{"compound": "CrSbSe₃", "space_group": "Pnma", "system": "(101) surface plane, Sb-terminated, with a half-occupied layer of Se and Se beneath, from the bulk band edges", "method": "HSE06 hybrid DFT", "CBM depth below vacuum [eV]": 3.14}
{"compound": "Mg₂Rh₅SiB₂", "space_group": "P4/mbm", "system": "(211) surface plane", "method": "r2SCAN meta-GGA", "surface energy [J/m2]": 2.16}
{"compound": "Sr₃Pt₄As₄", "space_group": "Immm", "method": "r2SCAN meta-GGA", "real dielectric function ε1(633 nm)": -3.9, "imaginary part of the dielectric function at 633 nm": 13}
{"compound": "Hf₃Co₆P₅", "space_group": "Pmmn", "method": "r2SCAN meta-GGA", "Hf-5d N(EF) per eV per Hf atom": 0.44, "Co-3d N(EF) per eV per Co atom": 0.65, "P-3p N(EF) per eV per P atom": 0.16}